{"compound": "Ru3Ni2Co2", "space_group": "R-3m", "method": "PBEsol+DMFT", "Sommerfeld coefficient γ [mJ/(mol K²)]": 56.588}
{"compound": "tetragonal Ag3Mg2Y", "space_group": "P4/mmm", "method": "DFT-r2SCAN", "energy above the convex hull [meV per atom]": 39, "energy of cohesion [eV atom⁻¹]": 2.92, "N(E_F) [per eV per atom]": 0.42, "band-structure Sommerfeld coefficient γ_band [mJ/(mol K²)]": 6.00, "calculated density [g/cm³]": 6.38}
{"compound": "hexagonal Pt3Mo", "space_group": "P6_3/mmc", "method": "PBEsol+DMFT", "Sommerfeld coefficient γ [mJ/(mol K²)]": 8.312}
{"compound": "Sr2ZrVO6", "space_group": "P-1", "method": "r²SCAN+U", "vibrational entropy S_vib at T = 50 K [J/(mol K)]": 15, "vibrational entropy S_vib at T = 100 K [J/(mol K)]": 59, "vibrational entropy S_vib at T = 200 K [J/(mol K)]": 150, "vibrational entropy S_vib at T = 298 K [J/(mol K)]": 224, "vibrational entropy S_vib at T = 600 K [J/(mol K)]": 379, "vibrational entropy S_vib at T = 1000 K [J/(mol K)]": 501}
{"compound": "orthorhombic Pd3ZrHf2", "space_group": "Cmmm", "method": "DFT-r2SCAN", "energy above the convex hull [meV per atom]": 81, "energy of cohesion [eV atom⁻¹]": 5.72, "N(E_F) [per eV per atom]": 0.88, "band-structure Sommerfeld coefficient γ_band [mJ/(mol K²)]": 12.42, "calculated density [g/cm³]": 11.58, "DFT+SOC formation energy [eV atom⁻¹]": -0.604}
{"compound": "monoclinic AlCe3", "space_group": "P2_1/m", "measured": "AlCe3 (hexagonal, P63/mmc): density 6.342 g/cm³ (X-ray density); AlCe3 (α, Ni3Sn type, P63/mmc): Sommerfeld coefficient 255.2 mJ/(mol K²) (high-temperature value, above magnetic order, specific heat)", "method": "DFT-r2SCAN", "energy above the convex hull [meV per atom]": 11, "energy of cohesion [eV atom⁻¹]": 4.10, "N(E_F) [per eV per atom]": 1.78, "band-structure Sommerfeld coefficient γ_band [mJ/(mol K²)]": 16.76, "calculated density [g/cm³]": 7.04}
{"compound": "La4Pd3O8", "space_group": "I4/mmm", "system": "+1.6% biaxial strain in the (001) plane, other dimensions held", "method": "PBEsol+DMFT", "Sommerfeld coefficient γ [mJ/(mol K²)]": 12.54}
{"compound": "YbGa2", "space_group": "P63/mmc", "method": "DFT-r2SCAN", "C_v(50 K) [J/(mol K)]": 30.9, "C_v(100 K) [J/(mol K)]": 56.1, "C_v(200 K) [J/(mol K)]": 69.3, "C_v(298 K) [J/(mol K)]": 72.3, "C_v(600 K) [J/(mol K)]": 74.1, "C_v(1000 K) [J/(mol K)]": 74.7}
{"compound": "orthorhombic ScBa2GeS5", "space_group": "Cmc2_1", "method": "r²SCAN+rVV10", "energy above the convex hull [meV per atom]": 85, "energy of cohesion [eV atom⁻¹]": 4.96, "N(E_F) [per eV per atom]": 0.04, "band-structure Sommerfeld coefficient γ_band [mJ/(mol K²)]": 0.90, "calculated density [g/cm³]": 4.03}
{"compound": "orthorhombic VKOF3", "space_group": "Pnma", "method": "r²SCAN+U", "vibrational entropy S_vib at T = 50 K [J/(mol K)]": 12.6, "vibrational entropy S_vib at T = 100 K [J/(mol K)]": 45.0, "vibrational entropy S_vib at T = 200 K [J/(mol K)]": 105.0, "vibrational entropy S_vib at T = 298 K [J/(mol K)]": 150.6, "vibrational entropy S_vib at T = 600 K [J/(mol K)]": 244.2, "vibrational entropy S_vib at T = 1000 K [J/(mol K)]": 317.4}
{"compound": "Mg2Ni3Si", "space_group": "R-3m", "system": "-1% uniaxial strain along [0001]", "method": "PBEsol+DMFT", "Sommerfeld coefficient γ [mJ/(mol K²)]": 6.414}
{"compound": "amorphous As35In17Se48", "method": "r²SCAN+rVV10", "remark": "a learned potential made the glass", "phonon entropy at 300 K [k_B per atom]": 4.96, "zero point energy E_ZP [meV per atom]": 25.4}
{"compound": "orthorhombic TlAuNa4", "space_group": "Fmmm", "method": "DFT-r2SCAN", "energy above the convex hull [meV per atom]": 1, "energy of cohesion [eV atom⁻¹]": 1.85, "N(E_F) [per eV per atom]": 0.30, "band-structure Sommerfeld coefficient γ_band [mJ/(mol K²)]": 4.20, "calculated density [g/cm³]": 5.19, "DFT+SOC formation energy [eV atom⁻¹]": -0.225}
{"compound": "tetragonal Ga2Rh3Ta", "space_group": "P4/mmm", "method": "DFT-r2SCAN", "energy above the convex hull [meV per atom]": 20, "energy of cohesion [eV atom⁻¹]": 5.69, "N(E_F) [per eV per atom]": 0.31, "band-structure Sommerfeld coefficient γ_band [mJ/(mol K²)]": 4.32, "calculated density [g/cm³]": 12.28, "DFT+SOC formation energy [eV atom⁻¹]": -0.698}
{"compound": "Ce6Am4O19", "space_group": "Cm", "method": "DFT-r2SCAN", "energy of cohesion [eV atom⁻¹]": 6.51, "N(E_F) [per eV per atom]": 0.26, "band-structure Sommerfeld coefficient γ_band [mJ/(mol K²)]": 18.0, "calculated density [g/cm³]": 8.70, "DFT+SOC formation energy [eV atom⁻¹]": -3.550}
{"compound": "amorphous Ta48Hf26La15Nb11 oxide", "method": "r²SCAN+rVV10", "remark": "a learned potential made the glass", "phonon entropy at 300 K [k_B per atom]": 2.51, "zero point energy E_ZP [meV per atom]": 68.6}
{"compound": "monoclinic Al2Ag2TeS3", "space_group": "C2", "method": "DFT-r2SCAN", "vibrational entropy S_vib at T = 50 K [J/(mol K)]": 49.6, "vibrational entropy S_vib at T = 100 K [J/(mol K)]": 111.2, "vibrational entropy S_vib at T = 200 K [J/(mol K)]": 206.4, "vibrational entropy S_vib at T = 298 K [J/(mol K)]": 274.4, "vibrational entropy S_vib at T = 600 K [J/(mol K)]": 405.6, "vibrational entropy S_vib at T = 1000 K [J/(mol K)]": 505.6}
{"compound": "CsCuScS3", "space_group": "Cmcm", "method": "DFT-r2SCAN", "energy above the convex hull [meV per atom]": 22, "energy of cohesion [eV atom⁻¹]": 4.33, "N(E_F) [per eV per atom]": 0.49, "band-structure Sommerfeld coefficient γ_band [mJ/(mol K²)]": 6.96, "calculated density [g/cm³]": 3.82}
{"compound": "tetragonal AuPd6V", "space_group": "P4/mmm", "method": "DFT-r2SCAN", "energy above the convex hull [meV per atom]": 0.0, "energy of cohesion [eV atom⁻¹]": 4.29, "N(E_F) [per eV per atom]": 0.99, "band-structure Sommerfeld coefficient γ_band [mJ/(mol K²)]": 18.64, "calculated density [g/cm³]": 12.28, "DFT+SOC formation energy [eV atom⁻¹]": -0.205}
{"compound": "tetragonal Ir8BaP4", "space_group": "I4/m", "method": "DFT-r2SCAN", "energy above the convex hull [meV per atom]": 29, "energy of cohesion [eV atom⁻¹]": 6.16, "N(E_F) [per eV per atom]": 0.35, "band-structure Sommerfeld coefficient γ_band [mJ/(mol K²)]": 10.8, "calculated density [g/cm³]": 13.98, "DFT+SOC formation energy [eV atom⁻¹]": -0.560}
{"compound": "monoclinic AlScCaSiO6", "space_group": "C2", "method": "DFT-r2SCAN", "C_v(50 K) [J/(mol K)]": 15, "C_v(100 K) [J/(mol K)]": 58, "C_v(200 K) [J/(mol K)]": 129, "C_v(298 K) [J/(mol K)]": 171, "C_v(600 K) [J/(mol K)]": 222, "C_v(1000 K) [J/(mol K)]": 238}
{"compound": "Zr2PTe", "space_group": "R3m", "method": "DFT-r2SCAN", "energy above the convex hull [meV per atom]": 76, "energy of cohesion [eV atom⁻¹]": 5.56, "N(E_F) [per eV per atom]": 0.52, "band-structure Sommerfeld coefficient γ_band [mJ/(mol K²)]": 4.92, "calculated density [g/cm³]": 6.57, "DFT+SOC formation energy [eV atom⁻¹]": -1.294}
{"compound": "orthorhombic Ir2PaEu", "space_group": "Pmmn", "method": "DFT-r2SCAN", "energy above the convex hull [meV per atom]": 0.0, "energy of cohesion [eV atom⁻¹]": 6.52, "N(E_F) [per eV per atom]": 0.87, "band-structure Sommerfeld coefficient γ_band [mJ/(mol K²)]": 8.24, "calculated density [g/cm³]": 13.51, "DFT+SOC formation energy [eV atom⁻¹]": -0.831}
{"compound": "La6MgIn5", "space_group": "Cmmm", "method": "DFT-r2SCAN", "energy above the convex hull [meV per atom]": 26, "energy of cohesion [eV atom⁻¹]": 3.67, "N(E_F) [per eV per atom]": 0.62, "band-structure Sommerfeld coefficient γ_band [mJ/(mol K²)]": 17.6, "calculated density [g/cm³]": 6.37}